Compound	Symmetry	Theory	Result
PdPoI2	P21/m	r2SCAN+rVV10	field gradient Vzz (Po) -78.9 ×10²¹ V/m²; field gradient's asymmetry (Po) 0.33
tetragonal FeIrPd	#129	DFT (r2SCAN)	field gradient Vzz (Fe) 1.95 ×10²¹ V/m²; field gradient's asymmetry (Fe) 0.57; field gradient Vzz (Pd) 2.53 ×10²¹ V/m²; field gradient's asymmetry (Pd) 0.18; quadrupole coupling size (Pd) 40.4 MHz; highest NQR line (Pd) 12.0 MHz